Simulation summary

crystal	space group	theory	energy per atom referenced to the R3m structure [meV/atom]
Mg2STe	I-42d	SCAN+rVV10	-43.53